| Compound | Symmetry | Case | Functional | Remark | Result | lab value |
|---|---|---|---|---|---|---|
| Sc4MgC2S | P-6m2 | - | DFT-r2SCAN | - | unscreened free-electron (Drude) plasma energy 3.12 eV; lowest unscreened intraband plasma energy over electric-field directions 0.64 eV; lowest plasmon energy ħω_pl 12.80 eV; αs (opaque sample) 58 %; daylight transmittance of a 10 nm film 36 %; width of the energy range where the principal components of Re ε differ in sign 0.19 eV | - |
| Zr2CrZn | P4/mmm | - | r2SCAN+SOC | - | magnetocrystalline anisotropy coefficient 0.69 MJ/m³; magnetocrystalline anisotropy energy 0.32 meV per magnetic atom; magnetocrystalline anisotropy field μ₀H_A 6.3 T; magnetic hardness parameter κ 3.35; upper bound on (BH)_max 15 kJ/m³; magnetic polarization J (spin only) 0.28 T | - |
| Ti6TaMoGe4 | C2/m | - | DFT-PBEsol | - | lowest optical phonon frequency at Γ (imaginary shown as negative) 99.60 cm^-1 | - |
| Ba3Zr2S6 | R-3c | - | r2SCAN+rVV10 | - | small-sphere absorption in water over the 400–700 nm range 2.7 μm²/μm³; small-sphere absorption in water over the 700–1350 nm range 12 μm²/μm³ | - |
| CdIn4I6 | P4/mnc | - | r2SCAN+rVV10 | - | electron mass m* in the basal (ab) plane 0.32 m0; electron effective mass along the c axis 0.34 m0 | - |
| monoclinic Al2O3(100) on a SrHfO3(010) substrate | - | - | r2SCAN+rVV10 | - | work of separation 2.12 J m⁻²; d_min (film–substrate) 1.93 Å; interface dipole (ID) 1.20 eV | - |
| Gd3Ni7B2 | P63/mmc | - | DFT-r2SCAN | - | magnetisation μ0M 0.53 T; DOS spin polarization at EF 9 % | saturation moment per atom = 1.74 μB (4.2 K, at 7 T) |
| Ti2TaNb3 | P3m1 | constrained to the Ti2TaW3 lattice | DFT-r2SCAN | - | mean nearest-neighbour (NN) spacing 2.728 Å; average first-shell bond length around the Nb site 2.850 Å | - |
| Hf2NiAg3 | P4mm | - | DFT-r2SCAN | - | free-carrier plasma frequency 3.05 eV; Fermi velocity vF (rms) 5.18 ×10⁵ m/s; interconnect figure of merit ρλ 28.8 ×10⁻¹⁶ Ω m²; smallest principal plasma frequency 1.27 eV; maximum plasma frequency 3.63 eV; ρλ along the most favorable axis 20.6 ×10⁻¹⁶ Ω m² | - |
| Na2TlPBr6 | R-3 | - | DFT-PBEsol | - | directional harmonic mean hole mass ⟨1/mh*⟩⁻¹ 0.326 m0; shear modulus (VRH average) 7.39 GPa; Young's modulus E in the Hill approximation 18.79 GPa; second-order elastic constant C11 28.64 GPa; second-order elastic constant C12 11.14 GPa | - |
| Ti5V3C2N2 (010) | Cm | 6.8-Å-thick slab | DFT-PBEsol | - | near-Fermi-level density of states (DOS, window half-width ≈ 0.2 eV) 0.786 states/eV per atom; spin polarisation of the electronic states near the Fermi level 5.60 % | - |
| ZrRhAs | F-43m | - | DFT-r2SCAN | - | lattice vibrational free energy at 50 K 33 meV/atom; lattice vibrational free energy at 100 K 30 meV/atom; lattice vibrational free energy at 200 K 14 meV/atom; lattice vibrational free energy at 298 K -13 meV/atom; lattice vibrational free energy at 600 K -139 meV/atom; lattice vibrational free energy at 1000 K -365 meV/atom | - |
| Y2Mg2Cu | Ibam | - | DFT-r2SCAN | - | lightness (L*) 84; CIELAB red-green coordinate a* 0.00; color parameter b* 3; C* (CIELAB color) 3 | - |
| Ni2IrZn4 | I4/mmm | - | DFT-r2SCAN | metallic, and in good metals electrons carry most of the heat | B/G 2.50; longitudinal acoustic velocity 4.94 km s⁻¹; transverse sound velocity 2.52 km s⁻¹; Debye velocity 2.83 km s⁻¹; θ_Debye 351 K; lower limit of lattice thermal conductivity 0.97 W/m-K | - |
| LaAu2Ga2 | P4/nmm | - | DFT-r2SCAN | - | elastic shear modulus 34.0 GPa; modulus of elasticity in tension 91.8 GPa; Poisson ratio (ν) 0.35; density ρ 10.7 g cm⁻³; inverse volume compressibility 101 GPa; elastic anisotropy index Aᵁ 0.61 | - |
| Cs2NbI2Br4 | I4/mmm | - | r2SCAN+rVV10 | - | electron DOS effective mass 1.2 m0; conduction-band effective DOS at 300 K 3.4e+19 per cm³; ΔE to next CB (same spin) 0.05 eV; exchange splitting between the conduction band minima of the two spin channels 0.47 eV; hole effective mass mp* 1.6 m0; valence-band density-of-states effective mass 0.99 m0 | - |
| Li2RuBr6 | P-31m | - | r2SCAN+rVV10 | - | ⟨q_Bader⟩(Li) 0.90 e; ⟨q_Bader⟩(Ru) 1.11 e; ⟨q_Bader⟩(Br) -0.49 e | - |
| TlCdTeBr | P3m1 | - | DFT-HSE06 | - | calculated band gap 2.25 eV | - |
| Cs5PmO4 | Pmmn | - | r2SCAN+rVV10 | - | electron mass parallel to the a-axis 0.43 m0; electron effective mass along b 0.55 m0; electron effective mass along the c axis 0.58 m0 | - |
| Ni2FeS4 | Imma | - | DFT-r2SCAN | - | ΔHf -0.49 eV atom⁻¹ | - |
| In8P2As4BiSb | I-42m | - | PET-OMat-S (machine-learned potential) | - | average volume per atom 30.8 Å^3/atom | - |
| Ti4MoC5 | P63/mmc | (10-12) surface | DFT-r2SCAN | - | surface formation energy 3.10 J m⁻² | - |
| alpha-zirconium | P63/mmc | - | DFT-r2SCAN | - | rms atomic displacement of zirconium per Cartesian direction at 0 K 0.040 Å | - |
| silicon carbide (SiC) | I212121 | (001)-plane biaxial strain: -1% | non-SCC DFTB (tight binding) | - | energy relative to the unstrained structure 2.686 meV/atom; mean in-plane stress σ∥ (positive = tensile) -3.533 GPa | - |